Computed values

TiHf2Ca3As6 (C2/m, #12) by DFT-r2SCAN => cell volume (24 atoms) 534.2 Å³, volume per atom 22.26 Å³
TaPd (P4/mmm) by WC => volume of the unit cell (Z = 1) 31.61 Å³